First-principles data

When CdYAl4 (Immm) is calculated with DFT (PBEsol) (remark: without LO-TO splitting), the highest zone-center phonon frequency is 339 cm-1.

When TbGa3 (P63/mmc) is calculated with r2SCAN meta-GGA, the permittivity at 633 nm (ε1) is -2.4 and the permittivity at 633 nm (ε2) is 40.

We ran r2SCAN meta-GGA on Y3Ag (P4/mmm) and found that its net magnetic moment is 0.57 μB/atom.

We ran r2SCAN+rVV10 on Cl3 Li1 Na1 Tl1 (P2_1/m, no. 11) and found that its field gradient Vzz (Na) is -0.148 ×10²¹ V/m², its field gradient's asymmetry (Na) is 0.73, its quadrupole coupling size (Na) is 0.373 MHz, its highest NQR line (Na) is 0.202 MHz, its field gradient Vzz (Li) is 0.05 ×10²¹ V/m² and its field gradient's asymmetry (Li) is 0.08.